- Co4Rh (space group I4/mmm): GGA-PBEsol cell volume V 111.7 Å³, number of formula units Z 2, volume per atom 11.17 Å³
- HfSnSeS2 (space group Pnma): r2SCAN+rVV10 cell volume V 491.4 Å³, number of formula units Z 4, volume per atom 24.57 Å³
- BeCoB (space group Fmmm): r²SCAN cell volume V 186.2 Å³, number of formula units Z 8
- Nb3TeI7 (space group P3m1): PET-OMAD-S+D3(BJ) (machine-learned potential) cell volume V 315.3 Å³, number of formula units Z 1
- hexagonal diamond Sn: GGA-PBEsol cell volume V (4 atoms) 138.4 Å³, volume per atom 34.61 Å³
- D0a Ni3Ta: EAM (force field) cell volume V 95.44 Å³, number of atoms in the cell 8
- Al2RhNi (space group Fm-3m): GGA-PBEsol cell volume V (16 atoms) 201.0 Å³, volume per atom 12.56 Å³
- Ga3InP2Sb2 (space group P3m1): PET-OMat-S (machine-learned potential) cell volume V (8 atoms) 214.2 Å³
- V3W (space group Fm-3m): HSE cell volume V 219.5 Å³, number of atoms in the cell 16
- Al7P4Sb3 (space group R3): r2SCAN+SOC cell volume V (hexagonal axes) 1006 Å³, number of atoms in the cell 42
- MgTe (space group F-43m): r2SCAN+SOC cell volume V (8 atoms) 269.9 Å³
- AlAg2Y6 (space group Immm): r²SCAN cell volume V 993.6 Å³, number of formula units Z 4
- Sr-åkermanite (Sr2MgSi2O7) (space group P-421m): r²SCAN cell volume V (24 atoms) 331.2 Å³, volume per atom 13.80 Å³
- Mo6TaZr (space group Amm2): HSEsol cell volume V (16 atoms) 255.5 Å³
- AuFr2Cl5 (space group P4/mmm): AM05 (remark: doubtful: it relaxed to a cell whose proportions differ from the given one's by over 8%) cell volume V (Z = 1) 302.5 Å³
- CoRu7Nb2 (space group P3m1): HSEsol (remark: doubtful) cell volume V (10 atoms) 137.5 Å³